Calculated properties

r2SCAN+SOC run on Na2AgBr3 (Immm, no. 71) finished: spin splitting of the valence band = 0.00 meV, valence-band spin-splitting coefficient α = 0.00 eV Å, spin-orbit-induced spin splitting in the conduction band = 0.00 meV, conduction band spin splitting parameter α_c = 0.00 eV Å
SevenNet-0 (machine-learned potential) run on KInO2 (P6_3/mmc, no. 194) finished: enthalpy of formation = -1.6 eV/atom
r2SCAN meta-GGA run on ordered Mg0.25Cd0.75Te(010) surface (Cm, no. 8), 4.6 Å film finished: surface EA = 3.1 eV
vdW-DF3-opt2 run on VFe4AlSi2 (R-3m, no. 166) finished: frequency of the lowest Γ-point optical mode (negative values denote imaginary frequencies) = 192.4 cm⁻¹